Computed values

[r2SCAN+rVV10] Tl3Np3TiS8 in R-3m: E above hull = 58 meV/atom, E_coh per atom = 4.89 eV atom⁻¹, DOS at E_F = 0.12 per eV per atom, band-structure Sommerfeld coefficient γ_band = 4.3 mJ/(mol K²), ρ_calc = 6.68 g/cm³, formation energy per atom including spin-orbit coupling = -1.406 eV atom⁻¹